Calculated properties

[r²SCAN+rVV10] Co1 O5 P1 V1 (No. 15): magnetic moment = 1.00 μB/formula unit
[r²SCAN+rVV10] Cs2 Nb1 Se6 Ti1 (No. 8): total spin moment = 0.00 μB per formula unit
[vdW-DF-cx] Au2 Fe1 O4 Sc1 (No. 12): magnetic moment = 0.00 μB per formula unit
[r²SCAN+rVV10] SbS2F6 (P-1): magnetic moment per formula unit = 0.00 μB
[DFT (LDA)] Co3 Ru1 (No. 187) (remark: other calculations of this phase find no net moment): magnetic moment per formula unit = 3.65 μB
[DFT (r2SCAN)] AgGa3 (Pm-3m): total magnetic moment per formula unit = 0.00 μB
[r²SCAN+rVV10] RbNaLu2O4 (R-3m): magnetic moment = 0.00 μB/formula unit
[r²SCAN+rVV10] Rh3 Te8 (No. 148): net magnetic moment = 0.00 μB/formula unit
[r²SCAN+D4] H1 I2 Lu1 (No. 160): total spin moment = 0.00 μB/formula unit
[DFT (r2SCAN)] Cd1 Ge1 Te4 Tl2 (No. 121): total magnetic moment per formula unit = 0.00 μB
[DFT (r2SCAN)] ZrTcP (P-62m): net moment = 0.00 μB/formula unit
[DFT (r2SCAN)] Ag2SnSeS2 (Cc): total spin moment per formula unit = 0.00 μB
[hybrid DFT (HSE06)] Au1 Cl2 Cs1 I1 (No. 139): net moment per formula unit = 0.00 μB
[r²SCAN+U] copper(I) chromite (No. 166): total magnetic moment = 0.00 μB/formula unit
[vdW-DF3-opt2] thorium(IV) sulfide (No. 129): net moment = 0.00 μB/formula unit
[DFT (PBEsol)] Sr3In4Pb (Cmcm): net moment = 0.00 μB/formula unit